Formula	Symmetry	Theory	CIELAB lightness	CIELAB a*	CIELAB yellow-blue coordinate b*	Colour coordinate C* (CIELAB)
Na2B29	Imm2, #44	r²SCAN	57	-2	-3	3